Compound, Symmetry, Case, Method, Ratio of polycrystalline to single-crystal lattice thermal conductivity for 50 nm grains at 300 K in r2SCAN [%]
marcasite iron disulfide, -, -, r²SCAN, 45
zinc gallium telluride (Zn₂Ga₂Te₅), Imm2, "temperature: 300, grain: 50", r²SCAN, 51